Calculated properties

1. Ti-Cr-Pd compound TiCr₃Pd₁₂ (space group P4/mmm): r²SCAN ΔHf -0.3 eV atom⁻¹